We ran optB88-vdW on Ta1 Zn1 [P4/nmm] and found that its volume of the unit cell (4 atoms) is 67.71 Å³. When Cu1 Ga1 La1 [P6₃/mmc] is calculated with LDA, the volume of the unit cell is 123.2 Å³ and the number of formula units Z is 2. When Au1 Bi1 Ca2 [Immm] is calculated with HISS, the cell volume V (Z = 2) is 221.1 Å³ and the volume per atom is 27.64 Å³. When Mn2 Ni1 Te2 [Ibam] is calculated with r²SCAN+rVV10, the conventional cell volume is 400.0 Å³ and the number of formula units Z is 4. When In1 Nb1 O4 [P2₁2₁2] is calculated with GGA-PBEsol, the cell volume V is 145.1 Å³ and the number of formula units Z is 2. When O9 S1 W2 [P2₁/c] is calculated with HSE06+D3, the unit cell volume is 605.8 Å³ and the number of formula units Z is 4. We ran r²SCAN on F12 Li3 Mg4 Na1 [Im3̄] and found that its cell volume is 410.4 Å³ and its number of atoms in the cell is 40. When Al1 N1 Ti3 [R3̄m] is calculated with r²SCAN, the cell volume V (hexagonal axes) is 209.3 Å³ and the number of formula units Z is 3. We ran r²SCAN on Hf1 N2 Y2 [Immm] and found that its cell volume V (Z = 2) is 165.3 Å³. We ran r²SCAN on K3 Na1 O10 Te4 [Pm] and found that its unit cell volume is 382.9 Å³, its number of formula units Z is 1 and its volume per atom is 21.27 Å³. When Ag1 Cu1 Ga2 Se2 Te2 [C2] is calculated with GGA-PBEsol, the unit cell volume (16 atoms) is 407.7 Å³ and the volume per atom is 25.48 Å³. When Hg1 S1 Se2 Te1 Zn3 [Pm] is calculated with GGA-PBEsol, the unit cell volume is 194.8 Å³ and the number of formula units Z is 1. When K2 O5 Si2 [Cc] is calculated with rVV10, the cell volume V is 1660 Å³ and the number of atoms in the cell is 108. When rock-salt NaBr [Fm3̄m] is calculated with PBE+D3(BJ), the volume of the conventional unit cell is 205.8 Å³ and the number of formula units Z is 4. We ran r²SCAN on ZrSnCl6 [P31c] and found that its unit cell volume (Z = 2) is 498.4 Å³ and its volume per atom is 31.15 Å³. We ran r²SCAN on Cr2 Li2 O7 [C2/c] and found that its unit cell volume (Z = 4) is 568.9 Å³.